Computed values

According to r²SCAN+rVV10, P63/mmc WSe2(0001) on Fd-3m Ge(100), fit 2 has a work of separation of 0.371 J/m², a shortest distance across of 3.02 Å and an interface dipole of -0.130 eV.
According to r²SCAN+U, NiSnSbO$_6$ [C2/c, no. 15] has a mean Bader basin volume (Ni) of 9.5 Å³, a mean Bader basin volume (Sn) of 10.0 Å³, a mean Bader basin volume (Sb) of 9.1 Å³ and a mean Bader basin volume (O) of 12.5 Å³.
At the r²SCAN+rVV10 level, Rb$_2$Ce$_2$Se$_5$ [Cmce, no. 64] shows an energy above hull of 50 meV/atom, a cohesive energy of 4.41 eV/atom and a density of 5.28 g/cm³.
At the r²SCAN and r²SCAN+rVV10 level, CsAu$_3$Se$_2$ [P$\bar{3}$m1, no. 164] shows a static dielectric constant of 8.1.
According to r2SCAN, Ti$_5$Ga$_2$Sb$_2$ [Cmce, no. 64] has an electrons per atom (filled shells, Sb 5s) of 1.6, a band centre from the Fermi level (filled shells, Sb 5s) of -10.02 eV, an electrons per atom (filled shells, Sb 5p) of 3.7 and a band centre from the Fermi level (filled shells, Sb 5p) of -3.35 eV.
At the r2SCAN level, the (310) surface of Ti4TaMo [C2/m] shows a work function of 4.36 eV.
According to r²SCAN+rVV10, C$_6$H$_4$CuN$_6$O$_4$ [C2/m, no. 12] has a formation energy of 0.01 eV per atom.
At the r²SCAN+rVV10 level, I4$_1$/amd Mo$_2$N (001) on P$\bar{3}$m1 PtS$_2$ (0001) shows a shortest distance across of 2.43 Å and an interface dipole of -1.57 eV.
According to dielectric-dependent PBE0, amorphous Hf2Ta2O9 on 4H-SiC (remark: a learned potential made the glass) has a computed insulator gap of 5.877 eV.
At the r²SCAN+rVV10 level, Ca$_3$InSb$_2$N [Immm, no. 71] shows a formation energy of -0.99 eV per atom.
At the r2SCAN level, InVO$_4$ (indium vanadate) [Pnc2, no. 30] shows a density of 5.58 g/cm³, an energy above competing phases of 60 meV/atom and a cohesive energy of 5.29 eV/atom. Measurements on InVO4 (phase not stated) find a density of 4.61 g/cm³ (crystalline phase).
At the HSE06 level, YAg$_2$AsSe$_4$ [P2/m, no. 10] shows a computed least direct gap of 0.72 eV, a computed band gap with spin-orbit coupling of 0.31 eV and a computed least direct gap with spin-orbit coupling of 0.68 eV.
According to r2SCAN, a neutral Sc monovacancy (V$_{\mathrm{Sc}}$) (site 3 of 6) in MgSc$_3$N [P1, no. 1] (30-atom cell) has a density of states within about 0.4 eV of the Fermi level of 0.892 states/eV per atom.
At the r²SCAN+rVV10 level, Fm$\bar{3}$m SrS (100) on P4$_2$/mmc PtS (101) shows a work of separation of 0.804 J/m², a shortest distance across of 2.39 Å and an interface dipole of -2.18 eV.
According to HSE06, Fe$_4$B$_6$O$_{12}$S [Cm, no. 8] has a sizes of the largest moments within atomic spheres (Fe) of 3.34 μB.
At the r²SCAN+rVV10 shifted to the HSE06 gap level, AcS2 [P21/c] shows a refractive index at long wavelengths of 2.55, an electronic permittivity of 6.52, a refractive index at 589 nm of 2.73, a birefringence at long wavelengths of 0.255, a birefringence at 589 nm of 0.378 and an onset of direct absorption at 1 per μm of 3.05 eV.